{"compound": "I-42d ZnSnP2(110) on F-43m SiGe(110)", "method": "r2SCAN+rVV10", "work of separation per unit interface area [J/m2]": 2.50, "shortest interatomic distance across the interface [Å]": 2.26}
{"compound": "CaRhPd₂B", "space_group": "P4/mmm, No. 123", "method": "r2SCAN", "D(EF) [per eV per atom]": 0.14}
{"compound": "KPtGa₆", "space_group": "P4/mmm, No. 123", "system": "(1 1 1)-oriented surface", "method": "r2SCAN", "surface energy [J/m2]": 0.88}
{"compound": "Am₄NiCu₃", "space_group": "Pm, No. 6", "method": "r2SCAN", "average Bader volume per Am atom [Å3]": 25.1, "average Bader volume per Ni atom [Å3]": 19.8, "average Bader volume per Cu atom [Å3]": 19.8}
{"compound": "C₉H₁₃NO₄", "space_group": "P2₁, No. 4", "method": "r2SCAN+rVV10", "n-type DOS effective mass [m0]": 5.4, "electron effective density of states (Nc) at 300 K [cm^-3]": 3.2e+20, "energy offset of the second conduction band from the first [eV]": 0.00, "effective mass (holes) [m0]": 22, "hole DOS effective mass [m0]": 12, "NV (300 K) [cm^-3]": 1e+21}
{"compound": "Ba2TiO3F", "space_group": "P4/nmm", "method": "r2SCAN+U", "average Bader charge of Ba [e]": 1.55, "average Bader charge of Ti [e]": 2.00, "average Bader charge of O [e]": -1.41, "average Bader charge of F [e]": -0.88}
{"compound": "PuSbOS₂", "space_group": "P2₁/m, No. 11", "method": "r2SCAN+rVV10", "ΔEf [eV/atom]": -1.76}
{"compound": "Y₆Mg₂₃Sb", "space_group": "Fm-3m, No. 225", "method": "r2SCAN", "electric field gradient (EFG) Vzz at antimony nuclei [×10²¹ V/m²]": 0.00}